Simulation summary

Cd3Al3SbAs2Se3 [Cm] was studied in DFT-LDA, where its cell volume V (Z = 2) equals 615.1 Å³.
Ac4Se2TeSH4 [C2/m] was studied in PET-OMat-S+D3(BJ) (machine-learned potential), where its unit cell volume (24 atoms) equals 503.8 Å³.